rhombohedral La2MgRuO6 (space group R-3, No. 148), (0001) facet, top layer half a plane of Mg, then LaO3 by DFT (r2SCAN) -> computed surface gap 0.32 eV
monoclinic Sr2Ag(AsO4)2 (space group C2/m, No. 12), (310) facet, top layer 2 O, then O by DFT (r2SCAN) -> computed surface gap 0.19 eV
orthorhombic Ba6Bi2Te3O18 (space group Immm, No. 71), (011) facet, top layer Ba, then O and 2 O by DFT (r2SCAN) -> computed surface gap 2.38 eV
triclinic Ge4Se3S (space group P-1, No. 2), (001) facet, top layer Ge, then Ge and 2 Se by r²SCAN+rVV10 -> computed surface gap 1.11 eV